DFT results

orthorhombic MoTa7 in Cmmm, orthorhombic was studied in DFT-r2SCAN, where its resistivity times mean free path along worst axis equals 7.77 ×10⁻¹⁶ Ω m².
Sr2RhPtAl4 in Amm2 was studied in DFT-r2SCAN, where its states at Fermi level with spin-orbit coupling equals 0.44 per eV per atom.
Within r2SCAN+rVV10, monoclinic CrLiP2Se6 in C2, monoclinic is found to have an electron mass (at 13° from the normal to the ab plane) of 1.6 m_e, an electron mass (along b) of 3.5 m_e and an electron mass (at 13° from a) of 4.3 m_e.
Within DFT-r2SCAN, Mn2FeTaO6 in R3 is found to have an energy of formation of -2.32 eV per atom.
Within DFT-r2SCAN, chalcopyrite MgSiP2 in I-42d is found to have a vibrational free energy (50 K) of 55 meV/atom, a vibrational free energy (100 K) of 53 meV/atom, a vibrational free energy (200 K) of 43 meV/atom, a vibrational free energy (298 K) of 25 meV/atom, a vibrational free energy (600 K) of -70 meV/atom and a vibrational free energy (1000 K) of -253 meV/atom.
Within DFT-r2SCAN, cubic Ga12BaGe4 in Im-3, cubic is found to have a plasma frequency of 3.34 eV, a rms Fermi velocity of 5.30 ×10⁵ m/s and a resistivity times mean free path of 24.5 ×10⁻¹⁶ Ω m².
TlInAl2Po4 in P4/mcc was studied in BEEF-vdW (remark: doubtful: it includes the strain energy of another functional's geometry), where its energy of formation equals -0.25 eV per atom.
Within DD-RSH-CAM, N vacancy in Zn(N3)2 in P21/c (site 4e at 0.41 0.57 0.82) is found to have a transition level above valence band (+1/0) of 4.66 eV, a transition level below conduction band (+1/0) of 2.33 eV, a transition level above valence band (0/-1) of 5.76 eV and a transition level below conduction band (0/-1) of 1.23 eV.
Within DFT-HSE06, tetragonal CoKO2 in P4/nmm, tetragonal (biaxially strained by +2% in the (001) plane) (remark: not the ground state; doubtful: two programs disagree under PBEsol) is found to have a lowest optical phonon at the zone centre (negative if imaginary) of 102.7 cm⁻¹.
The (100) facet of orthorhombic SnAl4O7 in Pmn2_1, orthorhombic (terminated by AlO over O, from the bulk band edges) was studied in DFT-HSE06, where its surface electron affinity equals 2.32 eV.
Within DFT-PBEsol, PdNiBi in P-62m is found to have a lowest optical phonon at the zone centre (negative if imaginary) of 24.91 cm⁻¹.
Within r2SCAN+rVV10, rhombohedral HoCsS2 in R-3m, rhombohedral (temperature: 300 K) is found to have a lattice thermal conductivity of 4.1 W/(m K), an isotopically pure lattice thermal conductivity of 4.1 W/(m K), a lattice thermal conductivity in 100 nm grains of 2.9 W/(m K), a lattice thermal diffusivity of 3.0 mm²/s, an isochoric heat capacity of 1.39 MJ/(m³ K) and a heat capacity weighted anharmonic linewidth percent of frequency of 1.7.
Cs3(NH3)4F3 in I-43d was studied in DFT-r2SCAN, where its gap slope with pressure equals 162 meV/GPa, its calculated gap slope with log volume equals -3.88 eV, its calculated least direct gap slope with log volume equals -3.88 eV and its hydrostatic bulk modulus equals 24.0 GPa.
Within DFT-PBEsol, rhombohedral Sn7Sb2Te2 in R-3m, rhombohedral is found to have a bulk modulus of 47 GPa.
Within DFT-r2SCAN, monoclinic RuAcCa2O6 in Pc, monoclinic is found to have a mean electron mass of 12.00 electron masses.
tetragonal AlCu2Ti in P4/mmm, tetragonal was studied in DFT-HSE06 (remark: doubtful), where its elastic constant C12 equals 76.60 GPa.